At the HSE06 level, Zn3Hg2S4Se (No. 119) shows a cell volume V of 457.0 Å³ and a number of atoms in the cell of 20.